Simulation summary

With GGA-PBEsol, we obtain for RuBe2Si (space group P4/mmm, tetragonal) a lowest Drude plasma frequency in any crystal direction of 4.77 eV, a plasma frequency maximized over polarization directions of 6.20 eV, a Drude plasma frequency for E ∥ a of 4.77 eV, a Drude plasma frequency for E ∥ b of 4.77 eV, a plasma frequency ωp along c of 6.20 eV and a vF (rms) of 7.39 10⁵ m/s.